DFT results

We ran r²SCAN+rVV10 on TiSn3Sb5 [Pmmm] and found that its net magnetic moment is 0.00 μB per atom.